Simulation summary

Within r2SCAN, LaSiO₃ in P2₁/c is found to have a unit cell volume of 602.8 Å³ and a number of formula units Z of 8.
LaPd₄Ga in Cmmm was studied in r2SCAN+rVV10, where its unit cell volume equals 215.6 Å³, its number of formula units Z equals 2 and its volume per atom equals 17.97 Å³.
BaNi₉ in P3̄ was studied in r2SCAN, where its unit cell volume (Z = 2) equals 300.8 Å³ and its volume per atom equals 15.04 Å³.
Within r2SCAN, La₅Ag₄ in C2/m is found to have a unit cell volume (18 atoms) of 545.6 Å³ and a volume per atom of 30.31 Å³.
Within r2SCAN+D4, Y2Se3 in Cmcm is found to have a unit cell volume (Z = 4) of 515.2 Å³ and a volume per atom of 25.76 Å³.
Within PET-OMAD-S (machine-learned potential), CsZnInBr6 in P312 is found to have a unit cell volume of 325.9 Å³ and a number of atoms in the cell of 9.
VCo₃Pd₂ in C2/m was studied in r2SCAN, where its unit cell volume (Z = 4) equals 304.8 Å³.
Within PBE, ordered In₀.₅Ga₀.₅P₀.₇₅Sb₀.₂₅ in Amm2 is found to have a unit cell volume (16 atoms) of 413.4 Å³.
Within r2SCAN, Lu₂Au₂Al in P4/mbm is found to have a unit cell volume of 212.7 Å³ and a number of atoms in the cell of 10.
CdI in P3̄m1 was studied in r2SCAN+D4, where its unit cell volume (Z = 2) equals 151.7 Å³.
CuTaWO₇ in P1̄ was studied in r2SCAN+rVV10, where its unit cell volume (20 atoms) equals 219.8 Å³ and its volume per atom equals 10.99 Å³.
Within LDA, 2H-GaAs is found to have a unit cell volume (4 atoms) of 89.25 Å³ and a volume per atom of 22.31 Å³.
Within r2SCAN, LiNi3O4 in I4/mmm is found to have a unit cell volume (Z = 2) of 137.3 Å³.
Within PET-OMat-S (machine-learned potential), PtNiAlAs in Pmn2₁ is found to have a unit cell volume of 121.3 Å³, a number of atoms in the cell of 8 and a volume per atom of 15.16 Å³.
Within PET-OMat-S (machine-learned potential), chalcopyrite CdGeAs₂ is found to have a unit cell volume of 422.7 Å³ and a number of atoms in the cell of 16.
Within r2SCAN, Cd₂Zn₄S₃Te₃ in Cm is found to have a unit cell volume of 617.7 Å³, a number of formula units Z of 2 and a volume per atom of 25.74 Å³.
TaNbS₅ in Amm2 was studied in vdW-DF-cx, where its unit cell volume equals 337.1 Å³ and its number of formula units Z equals 2.
ordered MgTe₀.₂₅Se₀.₇₅ in Pm3̄m was studied in r2SCAN, where its unit cell volume (8 atoms) equals 175.7 Å³.
Within r2SCAN+rVV10, S in P3₂21 is found to have a unit cell volume of 214.3 Å³ and a number of atoms in the cell of 9.
Within LDA, AlN in P6̄m2 is found to have a unit cell volume (Z = 1) of 17.33 Å³.
Ag₂ZnSnS₂Se₂ in Fmm2 was studied in HSE06, where its unit cell volume equals 794.5 Å³ and its number of formula units Z equals 4.
cubic diamond (C) was studied in LDA, where its unit cell volume (8 atoms) equals 43.92 Å³ and its volume per atom equals 5.489 Å³.
V4GaSn in P4/mmm was studied in HSE06, where its unit cell volume equals 87.16 Å³ and its number of formula units Z equals 1.
Within r2SCAN+U+rVV10, MgTiSeCl₃ in P2₁/m is found to have a unit cell volume of 272.6 Å³, a number of atoms in the cell of 12 and a volume per atom of 22.72 Å³.